{"formula": "GeB2F8", "sg": "C2", "xc": "r2SCAN+rVV10 and r2SCAN", "maximum longitudinal piezoelectric coefficient e33* [C m⁻²]": 0.68, "maximum longitudinal piezoelectric coefficient d33* [pC/N]": 25.8, "largest shear component of the piezoelectric strain tensor [pC/N]": 62.5, "abs(dh) [pC/N]": 9.8, "longitudinal g_max [mV m/N]": 202, "largest electromechanical coupling k_t² [%]": 9.6}
{"formula": "SrLaGa3O7", "sg": "Cmm2", "xc": "r2SCAN", "maximum longitudinal piezoelectric coefficient e33* [C m⁻²]": 0.36, "maximum longitudinal piezoelectric coefficient d33* [pC/N]": 5.0, "largest shear component of the piezoelectric strain tensor [pC/N]": 12.8, "abs(dh) [pC/N]": 1.3, "longitudinal g_max [mV m/N]": 42.8, "largest electromechanical coupling k_t² [%]": 0.6}
{"formula": "NiCoTeO6", "sg": "P42nm", "xc": "PBEsol+U", "maximum longitudinal piezoelectric coefficient e33* [C m⁻²]": 0.09, "maximum longitudinal piezoelectric coefficient d33* [pC/N]": 0.5, "largest shear component of the piezoelectric strain tensor [pC/N]": 1.4, "abs(dh) [pC/N]": 0.2, "longitudinal g_max [mV m/N]": 2.6, "largest electromechanical coupling k_t² [%]": 0.0}
{"formula": "YNiSb", "sg": "F-43m", "xc": "r2SCAN", "maximum longitudinal piezoelectric coefficient e33* [C m⁻²]": 0.45, "maximum longitudinal piezoelectric coefficient d33* [pC/N]": 4.4, "largest shear component of the piezoelectric strain tensor [pC/N]": 7.5, "abs(dh) [pC/N]": 0.0, "longitudinal g_max [mV m/N]": 24.6, "largest electromechanical coupling k_t² [%]": 0.7}
{"formula": "HgCd4Se5", "sg": "R3m", "xc": "r2SCAN+rVV10 and r2SCAN", "maximum longitudinal piezoelectric coefficient e33* [C m⁻²]": 0.29, "maximum longitudinal piezoelectric coefficient d33* [pC/N]": 6.9, "largest shear component of the piezoelectric strain tensor [pC/N]": 12.1, "abs(dh) [pC/N]": 0.0, "longitudinal g_max [mV m/N]": 62.7, "largest electromechanical coupling k_t² [%]": 0.9}
{"formula": "GaAg2BS4", "sg": "I-4", "xc": "r2SCAN", "maximum longitudinal piezoelectric coefficient e33* [C m⁻²]": 0.31, "maximum longitudinal piezoelectric coefficient d33* [pC/N]": 8.2, "largest shear component of the piezoelectric strain tensor [pC/N]": 20.7, "abs(dh) [pC/N]": 0.0, "longitudinal g_max [mV m/N]": 93.2, "largest electromechanical coupling k_t² [%]": 1.0}
{"formula": "Bi2Sr6O11", "sg": "P1", "xc": "r2SCAN", "maximum longitudinal piezoelectric coefficient e33* [C m⁻²]": 0.20, "maximum longitudinal piezoelectric coefficient d33* [pC/N]": 2.1, "largest shear component of the piezoelectric strain tensor [pC/N]": 3.2, "abs(dh) [pC/N]": 0.2, "longitudinal g_max [mV m/N]": 17.1, "largest electromechanical coupling k_t² [%]": 0.2}
{"formula": "BeCdTe2", "sg": "Cm", "xc": "r2SCAN+rVV10 and r2SCAN", "maximum longitudinal piezoelectric coefficient e33* [C m⁻²]": 0.06, "maximum longitudinal piezoelectric coefficient d33* [pC/N]": 0.8, "largest shear component of the piezoelectric strain tensor [pC/N]": 1.5, "abs(dh) [pC/N]": 0.6, "longitudinal g_max [mV m/N]": 9.2, "largest electromechanical coupling k_t² [%]": 0.0}